DFT (r2SCAN) gives Al4Ge2KNa [P4/nmm] a theoretical density of 3.00 g/cm^3, a cohesive energy E_c of 3.16 eV atom⁻¹ and a density of states at the Fermi level of 0.236 per eV per atom.
r²SCAN+U predicts that CoF4 [P-1] has a theoretical density of 3.81 g/cm^3.
DFT (r2SCAN) gives Na3Li3Al2P4 [Pmm2] a theoretical density of 2.08 g/cm^3, a formation energy ΔE_cp relative to the most competing phases of 61 meV atom⁻¹ and a cohesive energy E_c of 3.13 eV atom⁻¹.
r²SCAN+rVV10 predicts that Cs2GaSb4Zn3 [C222] has a theoretical density of 5.59 g/cm^3, a formation energy ΔE_cp relative to the most competing phases of 4 meV atom⁻¹, a cohesive energy E_c of 2.44 eV atom⁻¹ and a density of states at the Fermi level of 0.23 per eV per atom.
optB86b-vdW gives GeSe4Zn2 [I-42m] a theoretical density of 5.06 g/cm^3 and a formation energy ΔE_cp relative to the most competing phases of -2 meV atom⁻¹.
DFT (PBE) gives CaPtY [Pnma] a theoretical density of 6.80 g/cm^3, a formation energy ΔE_cp relative to the most competing phases of 6 meV atom⁻¹, a cohesive energy E_c of 4.74 eV atom⁻¹ and a density of states at the Fermi level of 0.97 per eV per atom.
DFT (r2SCAN) gives CaNi2Si4 [I4/mmm] a theoretical density of 3.57 g/cm^3, a cohesive energy E_c of 4.55 eV atom⁻¹ and a density of states at the Fermi level of 0.46 per eV per atom.
r²SCAN+rVV10 predicts that Hf3Ni3Sb4 [I-43d] has a theoretical density of 10.88 g/cm^3, a formation energy ΔE_cp relative to the most competing phases of 26 meV atom⁻¹ and a cohesive energy E_c of 5.23 eV atom⁻¹.
DFT (r2SCAN) predicts that B3BeGdRu [Cmmm] has a theoretical density of 7.59 g/cm^3, a cohesive energy E_c of 5.93 eV atom⁻¹ and a density of states at the Fermi level of 0.30 per eV per atom.
DFT (r2SCAN) predicts that F6KPa [Fm-3m] has a theoretical density of 2.98 g/cm^3 and a cohesive energy E_c of 5.40 eV atom⁻¹.
r²SCAN+U predicts that Co2O7Pa2 [Fd-3m] has a theoretical density of 8.26 g/cm^3 and a formation energy ΔE_cp relative to the most competing phases of 145 meV atom⁻¹.
DFT (r2SCAN) gives CuMnO5S [C2/c] a theoretical density of 4.17 g/cm^3, a formation energy ΔE_cp relative to the most competing phases of 79 meV atom⁻¹, a cohesive energy E_c of 4.44 eV atom⁻¹ and a density of states at the Fermi level of 0.21 per eV per atom.
DFT (r2SCAN) predicts that Li2Sn3Yb3Zn [P-6m2] has a theoretical density of 7.56 g/cm^3, a cohesive energy E_c of 2.89 eV atom⁻¹ and a density of states at the Fermi level of 0.637 per eV per atom.
DFT (r2SCAN) predicts that As2HfMn [P63mc] has a theoretical density of 8.17 g/cm^3, a formation energy ΔE_cp relative to the most competing phases of 49 meV atom⁻¹, a cohesive energy E_c of 4.62 eV atom⁻¹ and a density of states at the Fermi level of 0.18 per eV per atom.
r²SCAN+rVV10 gives Br5INbTe2 [P-1] a theoretical density of 4.83 g/cm^3 and a formation energy ΔE_cp relative to the most competing phases of 46 meV atom⁻¹.
rev-vdW-DF2 gives ClLuO [P4/nmm] a theoretical density of 7.84 g/cm^3 and a formation energy ΔE_cp relative to the most competing phases of 54 meV atom⁻¹.
r²SCAN+rVV10 predicts that Na2SrGeSe4 [I-42m] has a theoretical density of 4.02 g/cm^3, a formation energy ΔE_cp relative to the most competing phases of 42 meV atom⁻¹ and a cohesive energy E_c of 3.62 eV atom⁻¹.
DFT (r2SCAN) predicts that Ag2NbO6Ta [C2/m] has a theoretical density of 6.82 g/cm^3, a formation energy ΔE_cp relative to the most competing phases of -3 meV atom⁻¹ and a cohesive energy E_c of 5.88 eV atom⁻¹.
DFT (r2SCAN) predicts that MoP2 [P63/mmc] has a theoretical density of 5.31 g/cm^3 and a cohesive energy E_c of 4.66 eV atom⁻¹.
DFT (r2SCAN) predicts that ZrTi4Be5 [P4/mmm] has a theoretical density of 4.13 g/cm^3, a formation energy ΔE_cp relative to the most competing phases of 44 meV atom⁻¹, a cohesive energy E_c of 4.49 eV atom⁻¹ and a density of states at the Fermi level of 0.21 per eV per atom.
r²SCAN+rVV10 gives cubic Cl6Cs2FeNa a theoretical density of 3.43 g/cm^3, a formation energy ΔE_cp relative to the most competing phases of -8 meV atom⁻¹ and a cohesive energy E_c of 3.47 eV atom⁻¹.
Experiment gives CrF6MnRb (cubic, Fd-3m) a density of 3.76 g/cm³ (pycnometry). r²SCAN+U predicts that CrF6MnRb [F-43m] has a theoretical density of 3.83 g/cm^3.
DFT (r2SCAN) gives Au2GaGeLa [I4mm] a theoretical density of 10.75 g/cm^3, a formation energy ΔE_cp relative to the most competing phases of -36 meV atom⁻¹, a cohesive energy E_c of 4.21 eV atom⁻¹ and a density of states at the Fermi level of 0.33 per eV per atom.
DFT (PBE) gives ScZrNi [P4/mbm] a theoretical density of 5.74 g/cm^3, a formation energy ΔE_cp relative to the most competing phases of 57 meV atom⁻¹, a cohesive energy E_c of 5.32 eV atom⁻¹ and a density of states at the Fermi level of 1.34 per eV per atom.
When Hf0.5Ti0.5O2 (Pbcn) is measured, the density is 7.21 g/cm³. DFT (PBE) gives ordered Hf0.5Ti0.5O2 [P2/c] a theoretical density of 7.06 g/cm^3, a formation energy ΔE_cp relative to the most competing phases of 29 meV atom⁻¹ and a cohesive energy E_c of 7.26 eV atom⁻¹.
DFT (r2SCAN) gives KCuSe [P63/mmc] a theoretical density of 4.18 g/cm^3 and a cohesive energy E_c of 3.23 eV atom⁻¹.
r²SCAN+U+rVV10 predicts that K2Mn5Cl12 [C2/m] has a theoretical density of 2.84 g/cm^3 and a formation energy ΔE_cp relative to the most competing phases of 25 meV atom⁻¹.
DFT (r2SCAN) gives Ga2Mn2Th [I4/mmm] a theoretical density of 8.32 g/cm^3, a cohesive energy E_c of 4.09 eV atom⁻¹ and a density of states at the Fermi level of 0.419 per eV per atom.
r²SCAN+rVV10 predicts that Sb2Se6Sr9 [P-31m] has a theoretical density of 4.25 g/cm^3, a formation energy ΔE_cp relative to the most competing phases of 87 meV atom⁻¹ and a cohesive energy E_c of 4.28 eV atom⁻¹.
r²SCAN+rVV10 gives CCl4F4Ta [P1] a theoretical density of 3.29 g/cm^3 and a cohesive energy E_c of 4.44 eV atom⁻¹.
DFT (PBE) gives Rh2Si2Yb [I4/mmm] a theoretical density of 8.74 g/cm^3, a formation energy ΔE_cp relative to the most competing phases of -107 meV atom⁻¹, a cohesive energy E_c of 5.49 eV atom⁻¹ and a density of states at the Fermi level of 0.56 per eV per atom.
DFT (r2SCAN) predicts that Ge2S7Sr7Te2 [Pmn21] has a theoretical density of 4.12 g/cm^3, a formation energy ΔE_cp relative to the most competing phases of 30 meV atom⁻¹ and a cohesive energy E_c of 4.43 eV atom⁻¹.